At the PBE level, Ag2Se [Pm-3m] shows a theoretical least direct gap of 0.36 eV. When Ag2Se (P212121) is measured, the band gap is 0.08 eV (293 K).